First-principles data

1. a-P₀.₆Zr₀.₄O₂.₃/4H-SiC: DFT-r2SCAN (remark: a learned potential made the glass) gate insulator density ρ_ins 3.006 g/cm3, ε_inf (insulator) 2.720
2. a-Sr₀.₈Mg₀.₂O/gallium nitride: DFT-r2SCAN (remark: a learned potential made the glass) gate insulator density ρ_ins 4.15 g/cm3, ε_inf (insulator) 3.28
3. a-Tb₀.₉Hf₀.₁O₁.₅₅/Ga₂AsP: DFT-r2SCAN (remark: a learned potential made the glass; this method failed its lab check) gate insulator density ρ_ins 8.009 g/cm3, ε_inf (insulator) 3.880
4. a-Zr₀.₈Ba₀.₂O₁.₁N₀.₄₇/gallium nitride: DFT-r2SCAN (remark: a learned potential made the glass) gate insulator density ρ_ins 5.101 g/cm3, ε_inf (insulator) 4.762
5. amorphous Ga0.6Ta0.4O1.9 on Si: DFT-r2SCAN (remark: a learned potential made the glass; this method failed its lab check) gate insulator density ρ_ins 5.780 g/cm3, ε_inf (insulator) 3.450
6. a-Ba₀.₆Si₀.₄O₁.₄/Ge₇Sn: DFT-r2SCAN (remark: a learned potential made the glass; this method failed its lab check) gate insulator density ρ_ins 4.398 g/cm3, ε_inf (insulator) 2.859
7. amorphous Y1O0.91N0.39 on Ga2AsP: DFT-r2SCAN (remark: a learned potential made the glass; this method failed its lab check) gate insulator density ρ_ins 4.781 g/cm3, ε_inf (insulator) 4.551
8. a-Be₀.₅Ta₀.₅O₁.₅N₀.₁₇/gallium nitride: DFT-r2SCAN (remark: a learned potential made the glass) gate insulator density ρ_ins 6.126 g/cm3, ε_inf (insulator) 3.926
9. a-Ga₀.₉Ba₀.₁O₁.₄₅/4H-SiC: DFT-r2SCAN (remark: a learned potential made the glass) gate insulator density ρ_ins 4.756 g/cm3, ε_inf (insulator) 3.195
10. a-Ga₀.₆Ta₀.₄O₁.₆₃N₀.₁₈/4H-SiC: DFT-r2SCAN (remark: a learned potential made the glass) gate insulator density ρ_ins 5.879 g/cm3, ε_inf (insulator) 3.665
11. a-Zr₀.₈Ta₀.₂O₂.₁/1L tungsten disulfide: DFT-r2SCAN (remark: a learned potential made the glass; this method failed its lab check) gate insulator density ρ_ins 5.717 g/cm3, ε_inf (insulator) 4.377
12. amorphous Ta0.9Be0.1O2.01N0.22 on monolayer WSe2: DFT-r2SCAN (remark: a learned potential made the glass; this method failed its lab check) gate insulator density ρ_ins 7.085 g/cm3, ε_inf (insulator) 4.242
13. a-Ge₀.₇Si₀.₃O₂/gallium nitride: DFT-r2SCAN (remark: a learned potential made the glass) gate insulator density ρ_ins 3.104 g/cm3, ε_inf (insulator) 2.358
14. a-Al₂Sr₂O₅/gallium nitride: DFT-r2SCAN (remark: a learned potential made the glass) gate insulator density ρ_ins 3.65 g/cm3, ε_inf (insulator) 2.80
15. amorphous Ge0.6Mg0.4O1.37N0.15 on GaN: DFT-r2SCAN (remark: a learned potential made the glass) gate insulator density ρ_ins 3.839 g/cm3, ε_inf (insulator) 2.988
16. amorphous Zr0.6Si0.4O2 on GaN: DFT-r2SCAN (remark: a learned potential made the glass) gate insulator density ρ_ins 3.829 g/cm3, ε_inf (insulator) 3.316
17. a-SnSrO₃/gallium nitride: DFT-r2SCAN (remark: a learned potential made the glass) gate insulator density ρ_ins 5.142 g/cm3, ε_inf (insulator) 3.417